DFT results

According to r2SCAN, CuPd₅Sb [P4/mmm] has a R at λ = 450 nm of 56 %, a R at λ = 550 nm of 58 %, a R at λ = 633 nm of 60 % and a R at λ = 650 nm of 60 %.